Calculated properties

Sr<sub>9</sub>P<sub>5</sub>N in Cm by HSE06 -> mean distance from N to its 4 nearest neighbours 2.673 Å, mean distance from P to its 4 nearest neighbours 3.023 Å